Calculated properties

Calculations on AgOsF6 (space group R-3, no. 148) with DFT (r2SCAN) yield an Ag 4d orbital occupancy per atom of 9.9, a normalized first moment of the occupied Ag 4d projected density of states about the VBM of -0.85 eV, an Os 5d orbital occupancy per atom of 5.0, a normalized first moment of the occupied Os 5d projected density of states about the VBM of -4.77 eV, a F 2p orbital occupancy per atom of 5.5 and a normalized first moment of the occupied F 2p projected density of states about the VBM of -4.63 eV. Calculations on YRh4P2 (space group P42/mnm, no. 136) with DFT (r2SCAN) yield an Y 4d orbital occupancy per atom of 2.1, a normalized first moment of the occupied Y 4d projected density of states about EF of -3.30 eV, a Rh 4d orbital occupancy per atom of 8.2, a normalized first moment of the occupied Rh 4d projected density of states about EF of -2.99 eV, a P 3p orbital occupancy per atom of 3.4 and a normalized first moment of the occupied P 3p projected density of states about EF of -5.34 eV. Calculations on Na2BiPuS4 (space group P2/m, no. 10) with DFT (r2SCAN) yield a Bi 6s orbital occupancy per atom of 2.0, a normalized first moment of the occupied Bi 6s projected density of states about the VBM of -10.36 eV, a Bi 6p orbital occupancy per atom of 2.1, a Pu 6d orbital occupancy per atom of 2.0, a Pu 5f orbital occupancy per atom of 5.3 and a normalized first moment of the occupied Pu 5f projected density of states about the VBM of -0.51 eV. Calculations on Y3ScMg6 (space group P21/m, no. 11) with DFT (r2SCAN) yield an Y 4d orbital occupancy per atom of 2.6, a normalized first moment of the occupied Y 4d projected density of states about EF of -1.13 eV, a Sc 3d orbital occupancy per atom of 2.1 and a normalized first moment of the occupied Sc 3d projected density of states about EF of -0.91 eV. With DFT (r2SCAN), we obtain for Zr2Tc (space group Cmcm, no. 63) a Zr 4d orbital occupancy per atom of 3.0, a normalized first moment of the occupied Zr 4d projected density of states about EF of -1.80 eV, a Tc 4d orbital occupancy per atom of 6.3 and a normalized first moment of the occupied Tc 4d projected density of states about EF of -1.85 eV. With DFT (r2SCAN), we obtain for CaAl2O(BO3)2 (space group R-3c, no. 167) an Al 3p orbital occupancy per atom of 0.7, a normalized first moment of the occupied Al 3p projected density of states about the VBM of -3.33 eV, a B 2p orbital occupancy per atom of 1.0, a normalized first moment of the occupied B 2p projected density of states about the VBM of -4.58 eV, an O 2p orbital occupancy per atom of 5.1 and a normalized first moment of the occupied O 2p projected density of states about the VBM of -2.66 eV. With DFT (r2SCAN), we obtain for Y6SbS4 (space group Cmcm, no. 63) an Y 4d orbital occupancy per atom of 2.2, a Sb 5s orbital occupancy per atom of 1.5, a normalized first moment of the occupied Sb 5s projected density of states about EF of -9.98 eV, a Sb 5p orbital occupancy per atom of 3.8, a normalized first moment of the occupied Sb 5p projected density of states about EF of -3.21 eV and a S 3p orbital occupancy per atom of 4.6. With r2SCAN+rVV10, we obtain for C10H16N2O4 (space group P21/c, no. 14) a C 2p orbital occupancy per atom of 2.8, a normalized first moment of the occupied C 2p projected density of states about the VBM of -4.47 eV, a H 1s orbital occupancy per atom of 0.7, a normalized first moment of the occupied H 1s projected density of states about the VBM of -4.92 eV, an O 2p orbital occupancy per atom of 4.7 and a normalized first moment of the occupied O 2p projected density of states about the VBM of -3.17 eV. Calculations on MnPd9Bi2 (space group P4/mmm) with DFT (r2SCAN) yield a Mn 3d orbital occupancy per atom of 5.4, a normalized first moment of the occupied Mn 3d projected density of states about EF of -3.02 eV, a Pd 4d orbital occupancy per atom of 9.4, a normalized first moment of the occupied Pd 4d projected density of states about EF of -2.69 eV, a Bi 6s orbital occupancy per atom of 1.7 and a normalized first moment of the occupied Bi 6s projected density of states about EF of -11.29 eV. With DFT (r2SCAN), we obtain for NaZnF4 (space group P21/c, no. 14) a Zn 3d orbital occupancy per atom of 9.6, a normalized first moment of the occupied Zn 3d projected density of states about the VBM of -4.43 eV, a F 2p orbital occupancy per atom of 5.7 and a normalized first moment of the occupied F 2p projected density of states about the VBM of -1.47 eV. Calculations on (NH4)2Fe3(P2O7)2·2H2O (space group P21/c, no. 14) with r2SCAN+U+rVV10 yield a P 3p orbital occupancy per atom of 1.1, a normalized first moment of the occupied P 3p projected density of states about the VBM of -7.27 eV, an O 2p orbital occupancy per atom of 5.1 and a normalized first moment of the occupied O 2p projected density of states about the VBM of -5.11 eV. With DFT (r2SCAN), we obtain for NaLi3Ru2O6 (space group C2/m, no. 12) a Ru 4d orbital occupancy per atom of 5.9, a normalized first moment of the occupied Ru 4d projected density of states about EF of -4.11 eV, an O 2p orbital occupancy per atom of 5.0 and a normalized first moment of the occupied O 2p projected density of states about EF of -4.51 eV. Calculations on Fe3Ga2Si3 (space group P-1) with DFT (r2SCAN) yield a Fe 3d orbital occupancy per atom of 7.2, a normalized first moment of the occupied Fe 3d projected density of states about the VBM of -2.03 eV, a Ga 4s orbital occupancy per atom of 1.1, a normalized first moment of the occupied Ga 4s projected density of states about the VBM of -7.18 eV, a Ga 4p orbital occupancy per atom of 2.2 and a normalized first moment of the occupied Ga 4p projected density of states about the VBM of -5.04 eV. With DFT (r2SCAN), we obtain for MnCo3Pt12 (space group P4/mmm, no. 123) a Mn 3d orbital occupancy per atom of 5.5, a normalized first moment of the occupied Mn 3d projected density of states about EF of -2.89 eV, a Co 3d orbital occupancy per atom of 7.5, a normalized first moment of the occupied Co 3d projected density of states about EF of -2.79 eV, a Pt 5d orbital occupancy per atom of 9.0 and a normalized first moment of the occupied Pt 5d projected density of states about EF of -3.58 eV. With r2SCAN+U, we obtain for Rb2Nb6VCl18 (space group R-3, no. 148) a Cl 3p orbital occupancy per atom of 5.4 and a normalized first moment of the occupied Cl 3p projected density of states about the VBM of -4.32 eV. Calculations on Ca2BN2Br (space group R-3m, no. 166) with DFT (r2SCAN) yield a B 2p orbital occupancy per atom of 1.5, a normalized first moment of the occupied B 2p projected density of states about the VBM of -2.50 eV, a N 2p orbital occupancy per atom of 4.5, a normalized first moment of the occupied N 2p projected density of states about the VBM of -1.76 eV, a Br 4p orbital occupancy per atom of 5.7 and a normalized first moment of the occupied Br 4p projected density of states about the VBM of -3.05 eV. With DFT (r2SCAN), we obtain for Sc2Pd9Ag (space group P4/mmm, no. 123) a Sc 3d orbital occupancy per atom of 1.7, a normalized first moment of the occupied Sc 3d projected density of states about EF of -2.68 eV, a Pd 4d orbital occupancy per atom of 9.4, a normalized first moment of the occupied Pd 4d projected density of states about EF of -2.59 eV, an Ag 4d orbital occupancy per atom of 9.8 and a normalized first moment of the occupied Ag 4d projected density of states about EF of -4.34 eV. Calculations on LaPdBi (space group P63/mmc, no. 194) with r2SCAN+rVV10 yield a Bi 6s orbital occupancy per atom of 1.6, a normalized first moment of the occupied Bi 6s projected density of states about EF of -11.54 eV, a Bi 6p orbital occupancy per atom of 3.6 and a normalized first moment of the occupied Bi 6p projected density of states about EF of -3.03 eV. Calculations on UReB4 (space group Pbam, no. 55) with DFT (r2SCAN) yield a U 6d orbital occupancy per atom of 2.7, a normalized first moment of the occupied U 6d projected density of states about EF of -4.68 eV, a U 5f orbital occupancy per atom of 2.8, a normalized first moment of the occupied U 5f projected density of states about EF of -1.22 eV, a Re 5d orbital occupancy per atom of 5.6 and a normalized first moment of the occupied Re 5d projected density of states about EF of -3.56 eV. With r2SCAN+U, we obtain for TlCa2PuCl8 (space group P2/m, no. 10) a Cl 3p orbital occupancy per atom of 5.6 and a normalized first moment of the occupied Cl 3p projected density of states about the VBM of -2.59 eV. With DFT (r2SCAN), we obtain for CaMg9Ag3 (space group C2/m) an Ag 4d orbital occupancy per atom of 9.9 and a normalized first moment of the occupied Ag 4d projected density of states about EF of -5.31 eV. Calculations on Mg6Rh5Au (space group Cmmm, no. 65) with DFT (r2SCAN) yield a Rh 4d orbital occupancy per atom of 8.9, a normalized first moment of the occupied Rh 4d projected density of states about EF of -1.74 eV, an Au 5d orbital occupancy per atom of 9.8 and a normalized first moment of the occupied Au 5d projected density of states about EF of -5.14 eV. Calculations on C10H8N2O7P2Sn3 (space group P-1, no. 2) with r2SCAN+rVV10 yield an O 2p orbital occupancy per atom of 5.0 and a normalized first moment of the occupied O 2p projected density of states about the VBM of -4.25 eV. Calculations on BaEuCd4 (space group P6/mmm, no. 191) with DFT (r2SCAN) yield a Cd 4d orbital occupancy per atom of 10 and a normalized first moment of the occupied Cd 4d projected density of states about EF of -8.99 eV. With r2SCAN+U, we obtain for BaCu2Si2O7 (space group Pnma, no. 62) a Ba 5p orbital occupancy per atom of 5.9, a normalized first moment of the occupied Ba 5p projected density of states about the VBM of -10.73 eV, a Cu 3d orbital occupancy per atom of 9.2, a normalized first moment of the occupied Cu 3d projected density of states about the VBM of -3.24 eV, a Si 3p orbital occupancy per atom of 0.9 and a normalized first moment of the occupied Si 3p projected density of states about the VBM of -4.54 eV. Calculations on C7H5FO3 (space group P21/c, no. 14) with r2SCAN+rVV10 yield a C 2p orbital occupancy per atom of 2.6, a normalized first moment of the occupied C 2p projected density of states about the VBM of -5.18 eV, a H 1s orbital occupancy per atom of 0.6, a normalized first moment of the occupied H 1s projected density of states about the VBM of -6.46 eV, an O 2p orbital occupancy per atom of 4.6 and a normalized first moment of the occupied O 2p projected density of states about the VBM of -4.67 eV. Calculations on CsRbGa2As2O7 (space group Imm2, no. 44) with DFT (r2SCAN) yield an O 2p orbital occupancy per atom of 5.0 and a normalized first moment of the occupied O 2p projected density of states about the VBM of -2.67 eV. With r2SCAN+rVV10, we obtain for C5H9NO2 (space group P212121, no. 19) a C 2p orbital occupancy per atom of 2.7, a normalized first moment of the occupied C 2p projected density of states about the VBM of -4.99 eV, a H 1s orbital occupancy per atom of 0.7, a normalized first moment of the occupied H 1s projected density of states about the VBM of -5.60 eV, an O 2p orbital occupancy per atom of 4.6 and a normalized first moment of the occupied O 2p projected density of states about the VBM of -3.14 eV. Calculations on LaMnSi (space group P4/nmm, no. 129) with DFT (r2SCAN) yield a Si 3p orbital occupancy per atom of 3.3 and a normalized first moment of the occupied Si 3p projected density of states about EF of -2.50 eV. With DFT (r2SCAN), we obtain for CuPtSnS4 (space group Imma, no. 74) a Sn 5p orbital occupancy per atom of 1.9, a S 3p orbital occupancy per atom of 4.6 and a normalized first moment of the occupied S 3p projected density of states about EF of -4.76 eV. Calculations on Rb4SnO3 (space group Cc) with r2SCAN+rVV10 yield a Rb 4p orbital occupancy per atom of 5.9, a normalized first moment of the occupied Rb 4p projected density of states about the VBM of -11.28 eV, a Sn 5s orbital occupancy per atom of 1.2, a normalized first moment of the occupied Sn 5s projected density of states about the VBM of -5.02 eV, a Sn 5p orbital occupancy per atom of 1.6 and a normalized first moment of the occupied Sn 5p projected density of states about the VBM of -2.23 eV. Calculations on K2TlVO4 (space group Pmmn, no. 59) with DFT (r2SCAN) yield a V 3d orbital occupancy per atom of 3.0, a normalized first moment of the occupied V 3d projected density of states about the VBM of -2.82 eV, an O 2p orbital occupancy per atom of 4.9 and a normalized first moment of the occupied O 2p projected density of states about the VBM of -1.77 eV.